Within hybrid DFT (HSE06), HgGa2Si6S2 (P-3m1) is found to have a least vertical distance from the electrons' band to the next, near its edge, in HSE06, up to 5 eV of 0.04 eV and a limited density-of-states mass of the electrons in HSE06 of 0.23 mₑ.
Within hybrid DFT (HSE06), Al2GaAs3 (#186) is found to have a least vertical distance from the electrons' band to the next, near its edge, in HSE06, up to 5 eV of 0.10 eV and a limited density-of-states mass of the electrons in HSE06 of 0.13 mₑ.